Calculations on tetragonal zirconium trialuminide (101) deposited on orthorhombic molybdenum trioxide (100) with r2SCAN+rVV10 (remark: this method failed a lab check: work of separation) yield a work of separation of 2.64 J m-2. Calculations on the bixbyite-structured indium oxide (110)–cobalt (0001) interface with r2SCAN+rVV10 (remark: this method failed a lab check: a work of adhesion's change between two substrates) yield a work of separation of 2.00 J m-2, a work of adhesion (limited to the metal's work of cohesion) of 2.00 J m-2 and an equilibrium contact angle of 102 deg. With r2SCAN+rVV10, we obtain for I-42d CdSnAs2(100) on I-42d AgGaSe2(101) a work of separation of 0.62 J m-2, a smallest cross-interface atomic separation of 2.40 Å and an interface dipole potential step ΔV of -0.81 eV. Calculations on cubic dititanium carbide (100) deposited on cubic ScNiSb (100) with r2SCAN+rVV10 (remark: this method failed a lab check: work of separation) yield a work of separation of 2.31 J m-2. Calculations on Pm-3m TiTc(111) on R-3m YOF(0001) with r2SCAN+rVV10 (remark: this method failed a lab check: work of separation) yield a work of separation of 0.68 J m-2. With r2SCAN+rVV10, we obtain for α-CaF₂ (111) deposited on rhombohedral MgAl₂Se₄ (0001), lattice match 2 a work of separation of 0.199 J m-2, a smallest cross-interface atomic separation of 3.09 Å and an interface dipole potential step ΔV of 0.126 eV. Calculations on cubic SrTl (110) deposited on orthorhombic AlInN₂ (100) [wurtzite (11-20)] with r2SCAN+rVV10 (remark: this method failed a lab check: work of separation) yield a work of separation of 1.69 J m-2. With r2SCAN+rVV10, we obtain for the aluminum nitride (112̄0)–cobalt aluminide (110) interface (remark: this method failed its lab check) a work of separation of 2.00 J m-2, a work of adhesion (limited to the metal's work of cohesion) of 2.00 J m-2 and an equilibrium contact angle of 105 deg. With r2SCAN+rVV10, we obtain for Fm-3m ZrO2(110) on R-3 ZnTiO3(10-14) a work of separation of 1.91 J m-2, a smallest cross-interface atomic separation of 1.88 Å and an interface dipole potential step ΔV of -1.36 eV. With r2SCAN+rVV10, we obtain for hexagonal Pm (0001) deposited on tetragonal copper zinc germanium selenide (101) (remark: this method failed a lab check: work of separation) a work of separation of 2.79 J m-2. Calculations on orthorhombic tungsten diphosphide (111) deposited on cubic aluminum arsenide (110) with r2SCAN+rVV10 (remark: this method failed a lab check: work of separation) yield a work of separation of 1.26 J m-2. With r2SCAN+rVV10, we obtain for orthorhombic distrontium germanide (100) deposited on rhombohedral alumina (011̄2) a work of separation of 0.976 J m-2, a smallest cross-interface atomic separation of 2.36 Å and an interface dipole potential step ΔV of -1.15 eV. Calculations on cubic niobium-tin (110) deposited on rhombohedral RbDyO₂ (101̄4) with r2SCAN+rVV10 (remark: this method failed a lab check: work of separation) yield a work of separation of 1.51 J m-2. With r2SCAN+rVV10, we obtain for rhombohedral bismuth telluride (0001) deposited on cubic potassium chloride (100) a work of separation of 0.184 J m-2, a smallest cross-interface atomic separation of 3.65 Å and an interface dipole potential step ΔV of 0.292 eV. With r2SCAN+rVV10, we obtain for orthorhombic silicon disulfide (010) deposited on tetragonal silver tetrafluoroaurate (100) a work of separation of 0.28 J m-2, a smallest cross-interface atomic separation of 2.81 Å and an interface dipole potential step ΔV of -0.86 eV. With r2SCAN+rVV10, we obtain for cubic germanium (110) deposited on orthorhombic La₂TiO₅ (001) a work of separation of 1.39 J m-2, a smallest cross-interface atomic separation of 1.91 Å and an interface dipole potential step ΔV of 1.97 eV. Calculations on hexagonal lithium arsenide (101̄0) deposited on orthorhombic germanium selenide (100) with r2SCAN+rVV10 yield a work of separation of 0.61 J m-2, a smallest cross-interface atomic separation of 2.46 Å and an interface dipole potential step ΔV of -1.43 eV. Calculations on 3C-Ag (110) deposited on monoclinic SrGa₄O₇ (110) with r2SCAN+rVV10 (remark: this method failed a lab check: work of separation) yield a work of separation of 1.25 J m-2. With r2SCAN+rVV10, we obtain for CuAu-type NbIr (100) deposited on hexagonal YGa₂ (101̄1) a work of separation of 3.85 J m-2, a smallest cross-interface atomic separation of 2.45 Å and a Φ(film) − Φ(substrate) of 0.38 eV. With r2SCAN+rVV10, we obtain for trigonal SrZn₂P₂ (101̄1) deposited on orthorhombic ScAlN₂ (010) [wurtzite (10-10)] a work of separation of 1.35 J m-2, a smallest cross-interface atomic separation of 1.89 Å and an interface dipole potential step ΔV of 0.839 eV. With r2SCAN+rVV10, we obtain for cubic calcium (110) deposited on orthorhombic bismuth metasilicate (110) (remark: this method failed a lab check: work of separation) a work of separation of 3.61 J m-2. Calculations on orthorhombic AlGaN₂ (100) [wurtzite (11-20)] deposited on titanium dioxide (101) (I4₁/amd) with r2SCAN+rVV10 yield a work of separation of 1.50 J m-2, a smallest cross-interface atomic separation of 1.74 Å and an interface dipole potential step ΔV of 0.12 eV. With r2SCAN+rVV10, we obtain for R-3m LaCuO2(01-12) on P63mc ZnS(10-10) [4H polytype] a work of separation of 0.783 J m-2, a smallest cross-interface atomic separation of 1.94 Å and an interface dipole potential step ΔV of -1.07 eV. Calculations on cubic tantalum nitride (100) deposited on trigonal Sb₂Te (0001) with r2SCAN+rVV10 yield a work of separation of 1.05 J m-2, a smallest cross-interface atomic separation of 2.85 Å and a Φ(film) − Φ(substrate) of -1.15 eV.